DFT results

r2SCAN+SOC gives monoclinic CsGaSnS₄ [P2₁/m, no. 11] a valence-band spin splitting of 0.00 meV, a valence-band spin-splitting strength αv of 0.00 eV Å, a spin splitting ΔCB of 0.00 meV and a linear spin-splitting coefficient of the conduction band of 0.00 eV Å.
r2SCAN+SOC gives InGeSe3 [P-31m] a valence-band spin splitting of 0.00 meV, a valence-band spin-splitting strength αv of 0.00 eV Å, a spin splitting ΔCB of 0.00 meV and a linear spin-splitting coefficient of the conduction band of 0.00 eV Å.
r2SCAN+SOC gives monoclinic K₂Pb₂Te₂Se [C2/m, no. 12] a valence-band spin splitting of 0.00 meV, a valence-band spin-splitting strength αv of 0.00 eV Å, a spin splitting ΔCB of 0.00 meV and a linear spin-splitting coefficient of the conduction band of 0.00 eV Å.
r2SCAN+SOC gives monoclinic SbOF [P2₁/c, no. 14] a valence-band spin splitting of 0.00 meV, a valence-band spin-splitting strength αv of 0.00 eV Å, a spin splitting ΔCB of 0.00 meV and a linear spin-splitting coefficient of the conduction band of 0.00 eV Å.
r2SCAN+SOC predicts that Ag2HgF4 [Imma] has a valence-band spin splitting of 0.00 meV, a valence-band spin-splitting strength αv of 0.00 eV Å, a spin splitting ΔCB of 0.00 meV and a linear spin-splitting coefficient of the conduction band of 0.00 eV Å.
r2SCAN+SOC gives trigonal RaCoIO₆ [P312, no. 149] a valence-band spin splitting of 68 meV and a spin splitting ΔCB of 13 meV.
r2SCAN+SOC gives rhombohedral SrBiO₃ [R3̄, no. 148] a valence-band spin splitting of 0.00 meV, a valence-band spin-splitting strength αv of 0.00 eV Å, a spin splitting ΔCB of 0.00 meV and a linear spin-splitting coefficient of the conduction band of 0.00 eV Å.
r2SCAN+SOC predicts that perovskite YGaO₃ [Pnma, no. 62] has a valence-band spin splitting of 0.00 meV, a valence-band spin-splitting strength αv of 0.00 eV Å, a spin splitting ΔCB of 0.00 meV and a linear spin-splitting coefficient of the conduction band of 0.00 eV Å.
r2SCAN+SOC gives tetragonal Cs₂TlIF₂ [P4/mmm, no. 123] a valence-band spin splitting of 0.00 meV, a valence-band spin-splitting strength αv of 0.00 eV Å, a spin splitting ΔCB of 0.00 meV and a linear spin-splitting coefficient of the conduction band of 0.00 eV Å.
r2SCAN+SOC gives tetragonal LiAgPdCl₆ [P4₂nm, no. 102] a valence-band spin splitting of 8 meV, a spin splitting ΔCB of 0.00 meV and a linear spin-splitting coefficient of the conduction band of 0.15 eV Å.
r2SCAN+SOC predicts that clinoenstatite-type MgGeO₃ has a valence-band spin splitting of 0.00 meV, a valence-band spin-splitting strength αv of 0.00 eV Å, a spin splitting ΔCB of 0.00 meV and a linear spin-splitting coefficient of the conduction band of 0.00 eV Å.
r2SCAN+SOC gives C7H6S4 [P21/c] a valence-band spin splitting of 0.00 meV, a valence-band spin-splitting strength αv of 0.00 eV Å, a spin splitting ΔCB of 0.00 meV and a linear spin-splitting coefficient of the conduction band of 0.00 eV Å.